DFT results

With r²SCAN with HSE06 band edges, we obtain for a V_Se center in Mg2ZnSeS2 (Cmc21) (in the growth that favours it most) a defect formation energy at the valence band maximum (q = +2) of -1.61 eV, a defect formation energy at the valence band maximum (q = +1) of 0.62 eV, a defect formation energy at the valence band maximum (q = 0) of 2.48 eV, a defect formation energy at the valence band maximum (q = -1) of 6.07 eV and a defect formation energy at the valence band maximum (q = -2) of 9.80 eV.